Computed values

[r²SCAN] MnNi3 (I4/mmm): conventional cell volume = 179.2 Å³, number of formula units Z = 4
[HSEsol] CaFe2O4-type strontium yttrium oxide: unit cell volume = 397.0 Å³, number of atoms in the cell = 28
[BLYP] gurimite (barium orthovanadate): conventional cell volume (hexagonal axes, Z = 3) = 664.4 Å³
[PBEsol] Sc5In3 (Cmmm): volume of the conventional unit cell (16 atoms) = 354.5 Å³
[r²SCAN] AuPd3Sc4 (R-3m): unit cell volume (hexagonal axes, 24 atoms) = 438.7 Å³
[r²SCAN] CHgNi3 (Pm-3m): cell volume (Z = 1) = 57.07 Å³
[MACE-MPA-0 (machine-learned potential)] AlScSi2 (P-3m1): cell volume V = 144.0 Å³, number of atoms in the cell = 8
[r2SCAN+rVV10] AlAs3CdGe (P4/nmm): conventional cell volume = 242.0 Å³, number of formula units Z = 2
[BEEF-vdW] B4NiPd7 (Cm): unit cell volume = 306.2 Å³, number of formula units Z = 2
[SevenNet-l3i5 (machine-learned potential)] CTeTiZn (R3m): unit cell volume (hexagonal axes, 12 atoms) = 257.9 Å³, volume per atom = 21.50 Å³
[PBEsol] PdNiGe2 (Pmn21): unit cell volume (Z = 2) = 116.5 Å³
[PET-MAD-S 1.6 (machine-learned potential)] Ge4C (I-4m2): conventional cell volume (20 atoms) = 357.7 Å³, volume per atom = 17.89 Å³
[SCAN+rVV10] In8Ni3Pd (Pm-3m): unit cell volume = 235.2 Å³, number of formula units Z = 1
[PBEsol+D3(BJ)] Na3GaH6 (Fm-3m): unit-cell volume (Z = 4) = 445.4 Å³
[PBE] Rb2TeO3 (C2/m): cell volume V (24 atoms) = 613.5 Å³
[r²SCAN] Cu4Fe2SiGeS8 (Pm): volume of the conventional unit cell (16 atoms) = 290.8 Å³